{"compound": "RhPdSrGe2", "space_group": "#119", "method": "LDA", "cell volume per atom [Å³/atom]": 18.3}
{"compound": "potassium cyanamide (K2CN2)", "space_group": "#12", "method": "PBEsol", "cell volume per atom [Å³/atom]": 17.6}